Calculated properties

Compound, Symmetry, Functional, Result
Co₂Hf₂Y, I4/mmm, r2SCAN, ⟨q_Bader⟩(Y) 1.60 e; ⟨q_Bader⟩(Hf) 0.99 e; ⟨q_Bader⟩(Co) -1.79 e
Ga₂Ta₅Ge, I4/mcm, r2SCAN, ⟨q_Bader⟩(Ta) 0.61 e; ⟨q_Bader⟩(Ga) -0.94 e; ⟨q_Bader⟩(Ge) -1.19 e